Simulation summary

compound; symmetry; functional; remark; result
NaInSi2O6; C2/c; r²SCAN; -; "Δa/a0 in percent at a ΔV/V0 of 1% 0.36; percent change in lattice parameter b per 1% change in volume 0.39; Δc/c0 in percent at a ΔV/V0 of 1% 0.33"
MgB; R-3m; r2SCAN+rVV10; In frozen waves, with the same functional and other k-points, the mode nearest to the one at 530 cm⁻¹ lies at 558, so that frequency is doubtful; "Δa/a0 in percent at a ΔV/V0 of 1% 0.27; Δc/c0 in percent at a ΔV/V0 of 1% 0.46"
Ge₂Sb₂S₅; No. 164; r2SCAN+rVV10; -; "Δa/a0 in percent at a ΔV/V0 of 1% 0.11; Δc/c0 in percent at a ΔV/V0 of 1% 0.78"
Ba₃SiO₅; No. 140; r²SCAN; -; "Δa/a0 in percent at a ΔV/V0 of 1% 0.40; Δc/c0 in percent at a ΔV/V0 of 1% 0.19"
BiMg2O2(AsO4); Cmcm; r²SCAN; -; "Δa/a0 in percent at a ΔV/V0 of 1% 0.28; percent change in lattice parameter b per 1% change in volume 0.52; Δc/c0 in percent at a ΔV/V0 of 1% 0.20"
BeCdGe2As4; I-4; r²SCAN; -; "Δa/a0 in percent at a ΔV/V0 of 1% 0.34; Δc/c0 in percent at a ΔV/V0 of 1% 0.32"
CdMgTe₂; No. 6; r2SCAN+rVV10; -; "Δa/a0 in percent at a ΔV/V0 of 1% 0.46; percent change in lattice parameter b per 1% change in volume 0.12; Δc/c0 in percent at a ΔV/V0 of 1% 0.46"
ScH₆P₃O₁₂; No. 161; r²SCAN; -; "Δa/a0 in percent at a ΔV/V0 of 1% 0.42; Δc/c0 in percent at a ΔV/V0 of 1% 0.16"
Zr₂S₃; No. 12; r²SCAN; -; "Δa/a0 in percent at a ΔV/V0 of 1% 0.32; percent change in lattice parameter b per 1% change in volume 0.30; Δc/c0 in percent at a ΔV/V0 of 1% 0.36"
Hf4CN3; R-3m; r²SCAN; -; "Δa/a0 in percent at a ΔV/V0 of 1% 0.33; Δc/c0 in percent at a ΔV/V0 of 1% 0.34"
CrKO₂; No. 166; r2SCAN+U; -; "Δa/a0 in percent at a ΔV/V0 of 1% 0.32; Δc/c0 in percent at a ΔV/V0 of 1% 0.37"
Ta₃LaO₉; No. 12; r²SCAN; -; "Δa/a0 in percent at a ΔV/V0 of 1% 0.35; percent change in lattice parameter b per 1% change in volume 0.35; Δc/c0 in percent at a ΔV/V0 of 1% 0.31"